Computed values

Within PBEsol, Cu2GeSTe2 [Imm2, no. 44] is found to have a volume of the unit cell of 278.4 Å³ and a number of formula units Z of 2.

Within r2SCAN, Sr2Ir3PdGa4 [P-4m2, no. 115] is found to have a unit cell volume of 191.3 Å³ and a number of formula units Z of 1.

Within r2SCAN, Ta4CoP [P4/mcc, no. 124] is found to have a volume of the conventional unit cell (12 atoms) of 185.4 Å³ and a volume per atom of 15.45 Å³.

Within r²SCAN+D4, (C2H4O)(Br2) [Cmcm, no. 63] is found to have a unit cell volume (36 atoms) of 550.1 Å³.

Within r2SCAN, pyrochlore Bi2Os2O7 is found to have a unit cell volume (Z = 8) of 1118 Å³.

Within PBEsol, Sc4Zr4Pt7Cu [P4/mmm, no. 123] is found to have a volume of the unit cell of 283.4 Å³ and a number of atoms in the cell of 16.

Ta2HfSi3C6 [P3m1, no. 156] was studied in optB86b-vdW, where its cell volume (Z = 1) equals 150.9 Å³.

Ba2Ge2O5S [Pmm2, no. 25] was studied in MACE-MPA-0 (machine-learned potential), where its unit-cell volume equals 162.0 Å³ and its number of formula units Z equals 1.

Within PET-OMat-S (machine-learned potential), ordered Mg0.25Zn0.75Se [P3m1, no. 156] is found to have a cell volume (8 atoms) of 195.6 Å³.

Sb4MnSe8 [R-3m, no. 166] was studied in SevenNet-l3i5 (machine-learned potential), where its unit-cell volume (hexagonal axes) equals 1055 Å³, its number of atoms in the cell equals 39 and its volume per atom equals 27.05 Å³.

Within PBEsol, Na2CdCl4 [Pbam, no. 55] is found to have a unit cell volume of 322.6 Å³, a number of atoms in the cell of 14 and a volume per atom of 23.04 Å³.

Bi2(TeO3)3 [P2_1/c, no. 14] was studied in HSEsol, where its unit cell volume (56 atoms) equals 931.8 Å³ and its volume per atom equals 16.64 Å³.